r²SCAN predicts that SrPO3F (space group P21/c) (at 600 K) has a polycrystalline lattice thermal conductivity (100 nm grain size) of 1.1 W/m-K and a volumetric heat capacity at constant volume of 2.68 MJ/(m³ K).